According to r²SCAN, Na3Ba7Pd2 [Cmmm] has an interband contribution to ε2 at 0.5 eV of 44, an interband contribution to ε2 at 0.75 eV of 30, an interband contribution to ε2 at 1 eV of 24, an interband contribution to ε2 at 1.25 eV of 17, an interband contribution to ε2 at 1.5 eV of 11 and an interband contribution to ε2 at 2 eV of 4.8.

At the r²SCAN level, In₇Ba₂Si [P4̄m2] shows a Drude plasma frequency of 3.88 eV, an rms Fermi velocity ⟨v_F²⟩^(1/2) of 8.06 ×10⁵ m/s, a resistivity–mean free path product (ρλ) of 28.8 ×10⁻¹⁶ Ω m², a minimum plasma frequency of 1.57 eV, a Drude plasma energy (maximum over directions) of 4.63 eV and a ρ0λ along the best axis of 20.9 ×10⁻¹⁶ Ω m².

According to r²SCAN, GaZnRh₂ [P4/mmm] has a density of 10.60 g/cm3, a ⟨dNN⟩ of 2.580 Å, a unit-cell parameter a of 2.988 Å, a lattice constant c of 5.984 Å and a ⟨dNN⟩ (Ga site, 8-fold coordination) of 2.571 Å.

According to r2SCAN+U, Ba2CeSbO6 [C2/m] has an averaged Ba self-IFC of 83 N/m, an averaged Ce self-IFC of 238 N/m, an averaged Sb self-IFC of 565 N/m and an averaged O self-IFC of 161 N/m.

At the r²SCAN level, Li3Cu2O4 [C2/m] shows a mean Bader charge on lithium atoms of 0.89 e, a mean Bader charge on copper atoms of 1.17 e and a mean Bader charge on oxygen atoms of -1.25 e.

According to r2SCAN+rVV10 with HSE06 band edges, a bilayer with Sb₂Te₂Se on top of PtSe₂ (remark: this method failed a lab check: barrier for holes) has a valence band offset of PtSe₂ with respect to Sb₂Te₂Se of -0.568 eV.

According to r²SCAN, WNbGe₂Si₂ [C2/m] (2.5 GPa) has a V/N of 14.6 Å³/atom.

At the r2SCAN+rVV10 level, AgNa₆Br₈ [Fm3̄m] shows a net spin moment of 0.07 μ_B/atom.

According to PET-OMat-S (machine-learned potential), Lu₂SbBi [R3̄m] (remark: without LO-TO splitting) has a top zone-centre optical mode of 126 cm-1.

At the HSE06 level, a neutral Ag-on-Sb antisite in RbNaAgSb [P21/m] (32-atom cell) (remark: doubtful) shows a computed maximum gap around the Fermi energy of 0.431 eV, a net magnetic moment of the simulation cell (spin only) of 0.250 Bohr magnetons and a largest single-site spin moment (m_max) of 0.013 Bohr magnetons.

At the r²SCAN level, Hf₃Si [I4/mmm] shows a 11 component of the elastic stiffness tensor in Voigt notation of 161 GPa, a 12 component of the elastic stiffness tensor in Voigt notation of 145 GPa, a 13 component of the elastic stiffness tensor in Voigt notation of 67.4 GPa, a 33 component of the elastic stiffness tensor in Voigt notation of 224 GPa, a 44 component of the elastic stiffness tensor in Voigt notation of 83.9 GPa and a 66 component of the elastic stiffness tensor in Voigt notation of 113 GPa.

According to r2SCAN+rVV10, P21/m NbSe3(001) on Pm-3m BaSnO3(110) (remark: this method failed a lab check: work of separation) has a work of separation of 0.934 J m-2.

At the SOGGA level, NiRhCaSi₂ [I4̄m2] shows a V/N of 15.5 Å³/atom.

At the r²SCAN level, Zn₄Pd₄La₃ [C2/m] shows a La 5d orbital occupancy per atom of 2.2, an occupied La 5d band center relative to the Fermi level of -2.32 eV, a La 4f orbital occupancy per atom of 0.2, an occupied La 4f band center relative to the Fermi level of -1.94 eV, a Pd 4d orbital occupancy per atom of 9.4 and an occupied Pd 4d band center relative to the Fermi level of -3.27 eV.

According to r²SCAN, Pt₅Sr₂Si₄ [Fmmm] has a Drude plasma frequency of 3.87 eV, an rms Fermi velocity ⟨v_F²⟩^(1/2) of 4.81 ×10⁵ m/s, a resistivity–mean free path product (ρλ) of 17.4 ×10⁻¹⁶ Ω m², a minimum plasma frequency of 2.82 eV, a Drude plasma energy (maximum over directions) of 5.31 eV and a ρ0λ along the best axis of 10.7 ×10⁻¹⁶ Ω m².

At the r2SCAN+U+rVV10 level, MoCrF₆ [R3̄] (temperature: 300) shows a r2SCAN+U BTE 4ph share of heat-carrying phonon scattering at T = 300 K of 7.8 % and a MFP above which phonons contribute half of κL at 300 K from the Boltzmann transport equation with r²SCAN+U of 35.7 nm.

According to HSE06, the CaBaSiS₄ (101̄) surface [P2₁/m] (top layer Ca, then 3 S, from the bulk band edges) has an E_vac − E_CBM of 1.55 eV.

At the PET-MAD-S 1.6 (machine-learned potential) level, TiNb [Cmmm] (remark: doubtful: it relaxed to a cell whose proportions differ from the given one's by over 8%) shows an E_f of 0.06 eV/atom.

At the optPBE-vdW level, Ag_Ir (next to 6 Ir and 6 Ta) in Ir₅Ta₄ [I4/mmm] (1/15 substitution) shows an average DOS within approximately ±0.4 eV of the Fermi level of 0.704 states/eV per atom.

According to r²SCAN, Sn₂Ag₄La₃ [C2/m] has a L* of 77, an a* (CIELAB colour) of -3, a CIE b* of 9 and a metric chroma C*ab of 10.

At the r2SCAN+rVV10 level, SrGa2Ge2O8 [P21/c] shows an E_f of -2.24 eV/atom.

According to r²SCAN, GaAg₅ [C2/m] has a L* of 91, an a* (CIELAB colour) of 1, a CIE b* of 3 and a metric chroma C*ab of 4.

At the PET-MAD-S 1.6 (machine-learned potential) level, Al₂GaAs₃ [Pm] shows a shear modulus (VRH average) of 39.87 GPa, an aggregate Young's modulus Y (VRH) of 99.81 GPa, a ν (Hill average) of 0.252 and a Vickers hardness (empirical model) of 6.020 GPa.

According to r2SCAN shifted to the HSE06 gap, Al₂ScSr₃O₈ [C2/c] has a static refractive index n(0) of 1.86, a high-frequency relative permittivity of 3.46, a n at 589 nm of 1.98, a Δn(λ → ∞) of 0.127, a Δn(589 nm) of 0.245 and a lowest photon energy with direct absorption coefficient α_dir ≥ 1 μm⁻¹ of 2.45 eV.

At the r2SCAN with HSE06 band edges level, Li on Ca's site in SrCaNF [R3m] (remark: further charges may be stable) shows an emission FWHM at 300 K for electron capture in charge state 0 of 0.47 eV.

At the PBEsol level, Si₅C [I4̄m2] ((001) plane strained biaxially by +1.5%) shows a computed bandgap energy of 0.00 eV.

At the r2SCAN+rVV10 level, Eu5Bi3 [P63/mcm] shows a maximum ρλ over the transport axes of 338 ×10⁻¹⁶ Ω m² and a current spin polarisation P of 89 %.

At the r2SCAN+rVV10 level, C₁₂H₈CuN₄O₂ [P2₁] shows a me* along a of 2.5 m0 and a conduction-band effective mass along b of 12 m0.

At the HSE06 level, Pt on Zr's site in Ba2PtZrO6 [Fm-3m] shows an E(2−/3−) - E_VBM of 2.87 eV, an E_CBM - E(2−/3−) of 0.44 eV, an E(3−/4−) - E_VBM of 3.07 eV and an E_CBM - E(3−/4−) of 0.25 eV.

At the HSE06 + SOC level, holes in the valence band of stannite copper zinc germanium sulfide [I4̄2m] shows a maximum PF/τ at 300 K with a Seebeck coefficient of at least 100 μV/K in magnitude of 11 ×10¹⁰ W/(m K² s).

According to r2SCAN+rVV10, Pm-3m ScPt(110) on Fm-3m SrS(100) (remark: this method failed a lab check: work of separation) has a work of separation of 0.813 J m-2.

At the r²SCAN level, RuCs₃F₆ [C2/m] shows a Cs 5p orbital occupancy per atom of 5.9, a mean energy of the filled cesium 5p states measured from the valence band edge of -8.74 eV, a Ru 4d orbital occupancy per atom of 6.0, a mean energy of the filled ruthenium 4d states measured from the valence band edge of -2.33 eV, a F 2p orbital occupancy per atom of 5.7 and a mean energy of the filled fluorine 2p states measured from the valence band edge of -5.12 eV.